Calculated properties

formula, space group, functional, result
cesium lutetium copper selenide (CsLu2Cu3Se5), No. 63, r2SCAN meta-GGA, unit cell volume 1016 Å³; number of formula units Z 4; volume per atom 23.08 Å³
magnesium nickel palladium oxide (Mg2NiPdO6), No. 146, GGA-PBEsol, unit cell volume (hexagonal axes) 297.9 Å³; number of atoms in the cell 30
chromium boride (CrB2), No. 166, r2SCAN meta-GGA, unit cell volume (hexagonal axes) 139.3 Å³; number of formula units Z 6; volume per atom 7.739 Å³
intermetallic MgAuCu2, No. 119, PET-OMAD-S (machine-learned potential), unit cell volume 113.0 Å³; number of atoms in the cell 8
strontium titanium vanadium oxide (SrTiV2O8), No. 164, HSE06 hybrid DFT, cell volume 175.5 Å³; number of formula units Z 1; volume per atom 14.63 Å³
strontium magnesium oxide (Sr3MgO4), No. 65, MACE-MPA-0 (machine-learned potential), cell volume V (Z = 2) 252.6 Å³; volume per atom 15.79 Å³
Kr, Pm-3n, DFT-LDA, unit cell volume 320.8 Å³; number of atoms in the cell 8
NaClF2, No. 166, PET-MAD-S 1.6 (machine-learned potential), cell volume V (hexagonal axes) 190.7 Å³; number of atoms in the cell 12; volume per atom 15.89 Å³